DFT results

## KAuTe (P63/mmc)
HSE06 with spin-orbit coupling results
SOC-induced band gap narrowing (HSE06): 0.00 eV
HSE06 band gap without SOC: 0.00 eV